First-principles data

1. orthorhombic Sr2AsO4Cl [Cmce, No. 64]: r2SCAN cell volume V 1142 Å³, number of atoms in the cell 64
2. monoclinic SnCu2Ca2 [C2/c, No. 15]: r2SCAN cell volume V (20 atoms) 436.8 Å³, volume per atom 21.84 Å³
3. rhombohedral Zn3SmAs4 [R3m, No. 160]: r2SCAN cell volume V (hexagonal axes, Z = 6) 1105 Å³, volume per atom 23.02 Å³
4. triclinic MgBi4O8 [P-1, No. 2]: r2SCAN cell volume V 198.0 Å³, number of atoms in the cell 13
5. rhombohedral OsRbF6 [R-3m, No. 166]: r2SCAN+D3(BJ) cell volume V (hexagonal axes, 24 atoms) 386.1 Å³
6. tetragonal GaIn3Mg4 [P4/mmm, No. 123]: PBEsol cell volume V 170.9 Å³, number of formula units Z 1, volume per atom 21.36 Å³
7. tetragonal SnCd2SiP4 [I-4, No. 82]: r2SCAN+rVV10 cell volume V 369.1 Å³, number of formula units Z 2
8. tetragonal In2Au4La [I4/mmm, No. 139]: r2SCAN cell volume V 296.2 Å³, number of atoms in the cell 14
9. orthorhombic RuMo3 [Immm, No. 71]: optPBE-vdW cell volume V 124.2 Å³, number of formula units Z 2
10. tetragonal FeNiKF6 [P4_2/mmc, No. 131]: r2SCAN cell volume V 243.4 Å³, number of formula units Z 2, volume per atom 13.52 Å³
11. monoclinic PdZnBi2O6 [P2_1/c, No. 14]: r2SCAN cell volume V (Z = 4) 498.8 Å³
12. orthorhombic AlMn3V2 [Cmmm, No. 65]: r2SCAN cell volume V (Z = 2) 164.4 Å³